Formula & Symmetry & Functional & Cell volume V [Å³] & Number of atoms in the cell & Volume per atom [Å³] \\
\hline
Pb$_3$CdRh$_2$ & Fmmm, No. 69 & HSE06 & 555.8 & 24 & 23.16 \\